First-principles data

CoPTe (#198) by PET-OMAD-S (machine-learned potential) -> volume of the unit cell 193.3 Å³, number of atoms in the cell 12, volume per atom 16.11 Å³
Zr$_{4}$C$_{3}$N (#221) by DFT (PBE) -> volume of the unit cell (Z = 1) 102.9 Å³
TaGa$_{2}$Te$_{5}$ (#11) by r²SCAN+rVV10 -> volume of the unit cell 975.4 Å³, number of atoms in the cell 32, volume per atom 30.48 Å³
Bi$_{2}$In$_{2}$YAs (#187) by PBE+D3(BJ) -> volume of the unit cell 220.2 Å³, number of formula units Z 1
Al$_{4}$In$_{4}$P$_{6}$SbAs (#8) by DFT (r2SCAN) -> volume of the unit cell 777.6 Å³, number of formula units Z 2
ReBaO$_{3}$ (#58) by hybrid DFT (HSE06) -> volume of the unit cell (20 atoms) 342.2 Å³
Heusler SnFe$_{2}$Ti (#225) by PET-OMat-S+D3(BJ) (machine-learned potential) -> volume of the unit cell 213.3 Å³, number of atoms in the cell 16
SnGeSi2O8 (Pmmm) by PET-MAD-S 1.6 (machine-learned potential) -> volume of the unit cell (12 atoms) 111.6 Å³, volume per atom 9.302 Å³
hexagonal Li$_{3}$Sb (#194) by BLYP+D3(BJ) -> volume of the unit cell 137.6 Å³, number of atoms in the cell 8
GeB$_{2}$O$_{4}$ (#60) by DFT (r2SCAN) -> volume of the unit cell 305.2 Å³, number of atoms in the cell 28, volume per atom 10.90 Å³
Ti$_{2}$Br$_{5}$Cl (#38) by DFT (LDA) -> volume of the unit cell 402.5 Å³, number of formula units Z 2
As2TeSeS (#1) by r²SCAN+D4 -> volume of the unit cell 156.2 Å³, number of formula units Z 1